First-principles data

With r²SCAN, we obtain for Pd2PtSb (palladium platinum antimonide) (F-43m, cubic) a number of electrons in occupied 5p states per Sb atom of 3.2 and a centroid of the occupied Sb 5p PDOS (EF = 0) of -4.88 eV.
Calculations on interstitial O in benitoite-type KMgP3O9 with r2SCAN with HSE06 band edges (remark: further charges may be stable) yield a zero-phonon energy for electron capture at a centre of charge -1 of 3.24 eV, a lattice reorganization energy λ (e⁻ capture, initial q = -1) of 1.60 eV, a mean phonon energy of the q → q − 1 electron-capture transition with q = -1 of 91 meV, a lower-bound Huang-Rhys factor for capture of an electron by the defect with charge -1 of 17.5, a classical NMP barrier (e⁻ capture, initial charge state -1) of 0.42 eV and an Eem (radiative e⁻ capture, initial charge -1) of 1.64 eV.